DFT (PBEsol) run on Hf3Ru2Au (P4/mmm), in the Hf3Ru2Cu lattice finished: lowest optical phonon at the zone centre (negative if imaginary) = 61.38 cm⁻¹
DFT (PBEsol) run on TaW3Mo4 (Pmmm), -0.75% biaxial strain in the (100) plane finished: lowest optical phonon at the zone centre (negative if imaginary) = 100.9 cm⁻¹
PET-OMat-S (machine-learned potential) run on ZrNiGe (P63mc) finished: lowest optical phonon at the zone centre (negative if imaginary) = 133.4 cm⁻¹
rVV10 run on TiNbSe4 (P2/m), (001) plane strained biaxially by +2% finished: lowest optical phonon at the zone centre (negative if imaginary) = 88.14 cm⁻¹
PET-OMat-S (machine-learned potential) run on SrPtSn2Si (I4mm) finished: lowest optical phonon at the zone centre (negative if imaginary) = 74.53 cm⁻¹
DFT (PBEsol) run on LN-type ZnSnO3, +3% [1-100] uniaxial strain finished: lowest optical phonon at the zone centre (negative if imaginary) = 106.2 cm⁻¹
PET-OMat-S (machine-learned potential) run on Sc2Cd (Cmcm), in the Sc2Zn lattice finished: lowest optical phonon at the zone centre (negative if imaginary) = 43.65 cm⁻¹
DFT (PBEsol) run on Mn2Ga2Si (P-3m1) finished: lowest optical phonon at the zone centre (negative if imaginary) = 46.42 cm⁻¹